Computed values

Q: What does r2SCAN+rVV10 give for Ac6CrGe2S14 in P1?
A: The avg. Bader charge (Cr) is 1.18 e, the avg. Bader charge (Ac) is 2.10 e, the avg. Bader charge (Ge) is 1.44 e and the avg. Bader charge (S) is -1.19 e.

Q: What does DFT-r2SCAN give for tetragonal SrLa3Zn4 in #123?
A: The avg. Bader charge (Sr) is 1.23 e, the avg. Bader charge (La) is 1.14 e and the avg. Bader charge (Zn) is -1.16 e.

Task: estimate the DFT-r2SCAN result for IrPdGe2 in Pmc21.
Answer: avg. Bader charge (Ir) -0.66 e, avg. Bader charge (Pd) -0.34 e and avg. Bader charge (Ge) 0.50 e

Q: What does DFT-r2SCAN give for tetragonal Ca2AuAl7 in #115?
A: The avg. Bader charge (Ca) is 1.37 e, the avg. Bader charge (Au) is -2.31 e and the avg. Bader charge (Al) is -0.06 e.

Q: What does r2SCAN+U give for CaAc2NpO6 in P21/c?
A: The avg. Bader charge (Ca) is 1.57 e, the avg. Bader charge (Ac) is 2.24 e, the avg. Bader charge (Np) is 2.42 e and the avg. Bader charge (O) is -1.41 e.

Q: What does DFT-r2SCAN give for hexagonal MgNi6As3P in #187?
A: The avg. Bader charge (Mg) is 1.66 e, the avg. Bader charge (Ni) is 0.12 e, the avg. Bader charge (As) is -0.61 e and the avg. Bader charge (P) is -0.55 e.

Task: estimate the DFT-r2SCAN result for Sc3Ru2In3 in P-62m.
Answer: avg. Bader charge (Sc) 1.49 e, avg. Bader charge (Ru) -1.60 e and avg. Bader charge (In) -0.42 e

Q: What does r2SCAN+U give for CaVSi2O7 in C2?
A: The avg. Bader charge (Ca) is 1.63 e, the avg. Bader charge (V) is 2.31 e, the avg. Bader charge (Si) is 3.32 e and the avg. Bader charge (O) is -1.51 e.

Q: What does DFT-r2SCAN give for tetragonal Ni5IrZn4 in #123?
A: The avg. Bader charge (Ni) is -0.12 e, the avg. Bader charge (Ir) is -0.30 e and the avg. Bader charge (Zn) is 0.23 e.

Task: estimate the r2SCAN+rVV10 result for tetragonal ordered Ga0.5Al0.5Bi in #122.
Answer: avg. Bader charge (Ga) 0.31 e, avg. Bader charge (Al) 1.53 e and avg. Bader charge (Bi) -0.92 e

Task: estimate the DFT-r2SCAN result for tetragonal Cu2AlGeS4 in #121.
Answer: avg. Bader charge (Cu) 0.55 e, avg. Bader charge (Al) 2.32 e, avg. Bader charge (Ge) 1.02 e and avg. Bader charge (S) -1.11 e

Task: estimate the DFT-r2SCAN result for monoclinic Am8Sb3O8 in #12.
Answer: avg. Bader charge (Am) 1.76 e, avg. Bader charge (Sb) -1.17 e and avg. Bader charge (O) -1.32 e

Task: estimate the DFT-r2SCAN result for cubic K2BiIO6 in #225.
Answer: avg. Bader charge (K) 0.86 e, avg. Bader charge (Bi) 2.16 e, avg. Bader charge (I) 3.62 e and avg. Bader charge (O) -1.25 e

Task: estimate the r2SCAN+rVV10 result for trigonal CsNpSeS in #164.
Answer: avg. Bader charge (Cs) 0.77 e, avg. Bader charge (Np) 1.84 e, avg. Bader charge (Se) -1.28 e and avg. Bader charge (S) -1.34 e

Q: What does DFT-r2SCAN give for orthorhombic tin dioxide in #60?
A: The avg. Bader charge (Sn) is 2.62 e and the avg. Bader charge (O) is -1.31 e.

Task: estimate the r2SCAN+rVV10 result for orthorhombic ErCo(CN)6·4H2O in #63.
Answer: avg. Bader charge (Er) 2.32 e, avg. Bader charge (Co) 1.01 e, avg. Bader charge (C) 0.92 e, avg. Bader charge (O) -1.25 e, avg. Bader charge (N) -1.49 e and avg. Bader charge (H) 0.63 e